DFT results

| compound | space group | system | theory | result |
|---|---|---|---|---|
| Ni6InSi | P4/mmm | - | r2SCAN | energy above the ground-state hull 39 meV/atom; cohesive energy 4.61 eV per atom; total DOS at the Fermi energy 0.49 per eV per atom; bare Sommerfeld coefficient 9.28 mJ/(mol K²); density 8.92 g/cc |
| A15 Nb₃Pt | No. 223 | - | PBEsol+DMFT | Sommerfeld coefficient γ 15.664 mJ/(mol K²) |
| Sr2Rh2Ga3 | C2/m | - | r2SCAN | energy above the ground-state hull 46 meV/atom; cohesive energy 3.94 eV per atom; total DOS at the Fermi energy 0.38 per eV per atom; bare Sommerfeld coefficient 6.37 mJ/(mol K²); density 6.56 g/cc |
| orthorhombic Lu₂Cu₂O₅ | No. 33 | - | r2SCAN | C_V at 50 K 36.0 J/(mol K); C_V at 100 K 82.8 J/(mol K); C_V at 200 K 148.5 J/(mol K); C_V at 298 K 181.8 J/(mol K); C_V at 600 K 211.5 J/(mol K); C_V at 1000 K 219.6 J/(mol K) |
| YGaBr | P-3m1 | - | r2SCAN+rVV10 | energy above the ground-state hull 0.0 meV/atom; cohesive energy 4.38 eV per atom; total DOS at the Fermi energy 0.18 per eV per atom; bare Sommerfeld coefficient 1.29 mJ/(mol K²); density 5.14 g/cc |
| monoclinic CeCl₂F₄ | No. 10 | - | r2SCAN+rVV10 | energy above the ground-state hull 75 meV/atom; cohesive energy 4.34 eV per atom; total DOS at the Fermi energy 0.52 per eV per atom; bare Sommerfeld coefficient 8.54 mJ/(mol K²); density 3.45 g/cc |
| tetragonal Ni₄IrPd | No. 123 | - | r2SCAN | energy above the ground-state hull 69 meV/atom; cohesive energy 4.92 eV per atom; total DOS at the Fermi energy 1.39 per eV per atom; bare Sommerfeld coefficient 19.68 mJ/(mol K²); density 12.24 g/cc; heat of formation with spin-orbit effects included 0.052 eV per atom |
| cubic Cr₃Si | No. 225 | +0.8% strain applied along the [001] axis | PBEsol+DMFT | Sommerfeld coefficient γ 16.768 mJ/(mol K²) |
| monoclinic Sr₂Pd₆GeSb | No. 12 | - | r2SCAN | energy above the ground-state hull 58 meV/atom; cohesive energy 4.11 eV per atom; total DOS at the Fermi energy 0.42 per eV per atom; bare Sommerfeld coefficient 9.8 mJ/(mol K²); density 7.68 g/cc; heat of formation with spin-orbit effects included -0.647 eV per atom |
| tetragonal Ta₅Ga₂Ge | No. 140 | - | r2SCAN | energy above the ground-state hull 0.0 meV/atom; cohesive energy 6.55 eV per atom; total DOS at the Fermi energy 0.41 per eV per atom; bare Sommerfeld coefficient 7.76 mJ/(mol K²); density 14.01 g/cc; heat of formation with spin-orbit effects included -0.394 eV per atom |
| monoclinic SrGeN₂ | No. 15 | - | r2SCAN | 50 K vibrational entropy 6.8 J/(mol K); 100 K vibrational entropy 23.2 J/(mol K); 200 K vibrational entropy 56.4 J/(mol K); 298 K vibrational entropy 84.0 J/(mol K); 600 K vibrational entropy 143.6 J/(mol K); 1000 K vibrational entropy 192.0 J/(mol K) |
| monoclinic AgCuS₂ | No. 14 | - | PBEsol+DMFT | Sommerfeld coefficient γ 3.328 mJ/(mol K²) |
| orthorhombic NaLiTe | No. 62 | - | r2SCAN+rVV10 | C_V at 50 K 25.5 J/(mol K); C_V at 100 K 47.1 J/(mol K); C_V at 200 K 64.5 J/(mol K); C_V at 298 K 69.6 J/(mol K); C_V at 600 K 73.5 J/(mol K); C_V at 1000 K 74.4 J/(mol K) |
| Co2VGa | Fm-3m | - | r2SCAN | 50 K vibrational entropy 4.0 J/(mol K); 100 K vibrational entropy 24.4 J/(mol K); 200 K vibrational entropy 70.8 J/(mol K); 298 K vibrational entropy 105.6 J/(mol K); 600 K vibrational entropy 172.0 J/(mol K); 1000 K vibrational entropy 222.0 J/(mol K) |
| tetragonal Nb₂Ni₉Au | No. 123 | - | r2SCAN | energy above the ground-state hull 53 meV/atom; cohesive energy 5.00 eV per atom; total DOS at the Fermi energy 0.27 per eV per atom; bare Sommerfeld coefficient 7.6 mJ/(mol K²); density 10.41 g/cc; heat of formation with spin-orbit effects included -0.159 eV per atom |
| tetragonal Co₂NiRh | No. 119 | - | r2SCAN | energy above the ground-state hull 17 meV/atom; cohesive energy 4.90 eV per atom; total DOS at the Fermi energy 0.71 per eV per atom; bare Sommerfeld coefficient 6.72 mJ/(mol K²); density 9.92 g/cc |